Computed values

SiO2 (P6222) by GGA-PBE → unit cell volume (9 atoms) 126.2 Å³
C18H33N3O5 (P1, triclinic) by r2SCAN+rVV10 → volume of the unit cell 493.8 Å³, number of formula units Z 1
intermetallic Nb7Pt (I4/mmm, tetragonal) by r2SCAN meta-GGA → volume of the conventional unit cell (16 atoms) 280.4 Å³
HfZr3Nb2V2N8 (P1, triclinic) by SOGGA → unit-cell volume 170.7 Å³, number of formula units Z 1, volume per atom 10.67 Å³
K2Nb3SbO11 (R-3c) by r2SCAN meta-GGA → volume of the unit cell (hexagonal axes) 1260 Å³, number of formula units Z 6
hafnium ruthenium arsenide (Hf2Ru3As2) (R3m, rhombohedral) by r2SCAN+rVV10 → unit cell volume (hexagonal axes) 342.9 Å³, number of formula units Z 3, volume per atom 16.33 Å³
Al3Ga3N3P2As (P1, triclinic) by PET-OMat-S (machine-learned potential) → conventional cell volume 377.2 Å³, number of formula units Z 2
intermetallic ScOs2 (P6_3/mmc, hexagonal) by GGA-PBEsol → unit cell volume (Z = 4) 195.2 Å³
Cu2MoTe4 (I-42m) by r2SCANh → volume of the conventional unit cell 406.7 Å³, number of atoms in the cell 14
dicalcium stannate (Pbam, orthorhombic) by MACE-MPA-0 (machine-learned potential) → unit cell volume 189.1 Å³, number of formula units Z 2
scandium technetium oxide (Sc2TcO5) (P4_2/m, tetragonal) by r2SCAN meta-GGA → unit cell volume 368.6 Å³, number of atoms in the cell 32
Fe4O5F3 (Pc) by r2SCAN+U → unit-cell volume 256.1 Å³, number of formula units Z 2
magnesium telluride (Cm, monoclinic) by PET-OMat-S (machine-learned potential) → unit cell volume (Z = 6) 414.3 Å³
gold monoiodide (P4_2/ncm, tetragonal) by LAK (remark: it relaxed far from the starting structure) → unit cell volume (8 atoms) 308.3 Å³
In2ZnGeN4 (I-4, tetragonal) by AM05 → cell volume V (Z = 2) 214.0 Å³, volume per atom 13.37 Å³
Y2In2Ga3AlN8 (Pm, monoclinic) by PET-MAD-S 1.6+D3(BJ) (machine-learned potential) → cell volume (16 atoms) 220.5 Å³, volume per atom 13.78 Å³
chalcopyrite MgSnAs2 by GGA-PBEsol → unit cell volume (Z = 4) 441.0 Å³
intermetallic Ca2Ni4AgSn3 (P-4m2, tetragonal) by PET-OMat-S (machine-learned potential) → unit cell volume 197.9 Å³, number of atoms in the cell 10
intermetallic PtSn4 (Ccce, orthorhombic) by PET-MAD-S 1.6 (machine-learned potential) → conventional cell volume (Z = 4) 480.6 Å³
TbTiGe (I4/mmm) by r2SCAN meta-GGA → cell volume (Z = 4) 254.9 Å³, volume per atom 21.24 Å³
titanium vanadium carbide (Ti2V2C3) (C2/m, monoclinic) by PET-OMat-S (machine-learned potential) → unit cell volume 152.2 Å³, number of formula units Z 2
intermetallic MnRuPtGa (R3m, rhombohedral) by r2SCAN meta-GGA → cell volume V (hexagonal axes, 12 atoms) 168.1 Å³, volume per atom 14.01 Å³
LiAlSn5 (Imm2) by r2SCAN meta-GGA → cell volume V (Z = 2) 413.6 Å³
TaNbCN (P-6m2) by optB88-vdW → conventional cell volume (Z = 2) 90.54 Å³, volume per atom 11.32 Å³